Simulation summary

CoNiCu intermetallic (#156) by MVS (remark: other calculations of this phase find no net moment) → total magnetic moment 2.61 μB/formula unit